Computed values

Crystal	Symmetry	Functional	Remark	Result
NiNa₂O₂F	P3̄m1	PBE+U	another spin order may be lower	net moment 1.00 μB per formula unit
In₃Ni₂Sc₃	P6̄2m	DFT (r2SCAN)	-	net magnetic moment 0.00 μB/formula unit
Ta₂₆C₂₇	R3̄m	DFT (r2SCAN)	-	total magnetic moment per formula unit 0.00 μB
AlLa₄LiO₈	Cmmm	DFT (r2SCAN)	-	net moment 0.00 μB/formula unit
InMn₂AsTe	I4mm	DFT (r2SCAN)	-	net magnetic moment per formula unit 0.00 μB
Cu₂SrSiSe₄	I222	DFT (r2SCAN)	-	total spin moment 0.00 μB/formula unit
MnAg₂SO₆	R3	PBE0-1/3	another spin order may be lower	total spin moment 3.0 μB per formula unit
Li22Cu4O13	C2/m	DFT (r2SCAN)	-	net magnetic moment per formula unit 0.00 μB